r2SCAN+rVV10 run on Tl2CdI2F2 (I4/mmm) finished: distance to the convex hull = 45 meV atom⁻¹, cohesive energy Ec = 2.98 eV per atom, D_calc = 7.34 g/cm³, formation energy E_f calculated with spin–orbit coupling (SOC) = -1.399 eV per atom
TASK run on CuSiAsS (R3m) finished: electron band mass = 0.27 m_0
r2SCAN run on Bi3ReO8 (I213) finished: Re–O nearest-neighbor distance = 1.73 Å, Bi–O nearest-neighbor distance = 2.14 Å
HSE06 with spin–orbit coupling run on Te2SeO7 (#31), n-type carriers finished: S (300 K, doping 1e+18 cm⁻³) = -649 uV/K, S (300 K, doping 1e+19 cm⁻³) = -451 uV/K, S (300 K, doping 1e+20 cm⁻³) = -260 uV/K, S (300 K, doping 1e+21 cm⁻³) = -97 uV/K
r2SCAN+rVV10 with HSE06 band edges run on LaScO3(100)/Bi2MoO6(100) interface finished: hole barrier from LaScO3 into Bi2MoO6 = 0.02 eV, electron barrier from Bi2MoO6 into LaScO3 = 2.82 eV
r2SCAN run on Sr6CaMg2 (#12) (remark: metallic, and in good metals electrons carry most of the heat) finished: bulk/shear modulus ratio = 2.32, longitudinal sound velocity = 3.08 km/s, transverse elastic wave velocity vt = 1.61 km/s, mean sound speed = 1.81 km/s, Debye temperature = 150 K, minimum lattice thermal conductivity κ_min = 0.27 W/m·K
r2SCAN run on Dy2HfS5 (Pnma) finished: stiffness matrix element C11 = 137 GPa, stiffness matrix element C12 = 70.9 GPa, stiffness matrix element C13 = 57.1 GPa, stiffness matrix element C22 = 179 GPa, stiffness matrix element C23 = 61.8 GPa, stiffness matrix element C33 = 156 GPa
r2SCAN run on TiNiRhCu (Pmmm) finished: electric field gradient Vzz at Ti = 0.66 ×10²¹ V/m², η of the EFG at Ti = 0.48, magnitude of CQ(Ti) = 3.92 MHz, highest pure quadrupole resonance frequency of titanium = 0.819 MHz, electric field gradient Vzz at Ni = -3.64 ×10²¹ V/m², η of the EFG at Ni = 0.82
r2SCAN+rVV10 run on C7H8N4 (#18) finished: bulk/shear modulus ratio = 3.47, longitudinal sound velocity = 3.47 km/s, transverse elastic wave velocity vt = 1.58 km/s, mean sound speed = 1.78 km/s, Debye temperature = 256 K, minimum lattice thermal conductivity κ_min = 0.86 W/m·K
r2SCAN+rVV10 run on LaBi5O9 (#8) finished: CB effective mass mn* within the layers = 0.82 m_0, electron DOS effective mass = 2.4 m_0, effective conduction band density of states (300 K) = 9.1e+19 cm⁻³, energy separation between the two lowest conduction bands = 1.24 eV, hole effective mass = 3.8 m_0, in-plane hole effective mass = 2.6 m_0
HSE06 run on inverse spinel Zn2SnO4 (#91), point defect N_O, 8d: 0.26, 0.48, 0.99 finished: (-/0) acceptor level above the valence band = 1.83 eV, (-/0) acceptor level below the conduction band = 1.49 eV
r2SCAN run on amorphous W62Ni14Nb13Mo11 (remark: a learned potential made the glass; some cells are partly ordered; this method failed its lab check) finished: κ_total(100 K) = 2.39 W/m·K, κ_total(150 K) = 3.39 W/m·K, κ_total(200 K) = 4.36 W/m·K, κ_total(250 K) = 5.31 W/m·K, κ_total(400 K) = 8.15 W/m·K, κ_total(500 K) = 10.1 W/m·K